r2SCAN shifted to the HSE06 gap gives Ca2(BO3)Cl (P21/c, No. 14) an E_onset (direct absorption, α = 1/μm) of 7.07 eV, a calculated energy difference ΔE (absorption onset minus band gap) of 0.73 eV, an E_onset (direct absorption, α = 10/μm) of 7.80 eV, a direct absorption coefficient at 589 nm of 0.00 per μm and an ideal solar cell efficiency η (thickness L = 0.5 μm, direct absorption) of 0.0 %. DFT-r2SCAN predicts that AgGa4 (Cmcm, No. 63) has an unscreened free-electron (Drude) plasma energy of 6.30 eV, an unscreened plasma energy (minimum over polarisation directions) of 5.29 eV, a lowest plasmon excitation energy of 13.27 eV, a negative of the ratio of the real to the imaginary part of the permittivity at 633 nm of 0.36, a solar-weighted absorptance of an optically thick sample of 26 % and a luminous transmittance T_lum for a 10 nm thin film of 10 %. r2SCAN+rVV10 predicts that WMoSe2S2 (P-3m1, No. 164) (at T = 600 K) has a median group velocity of heat-carrying phonons along the direction of lowest thermal conductivity of 1.4 km/s and a median heat-carrier lifetime in the least thermally conductive direction of 67 ps. r2SCAN+rVV10 shifted to the HSE06 gap gives Na2NpSbSe4 (P2/m) a static index of refraction (electronic only) of 2.79, an electronic part of the relative permittivity (εel) of 7.77, a RI at 589 nm of 3.22, a zero-frequency electronic birefringence Δn(0) of 0.340, a refractive-index anisotropy at 589 nm of 0.752 and an E_onset (direct absorption, α = 1/μm) of 1.95 eV.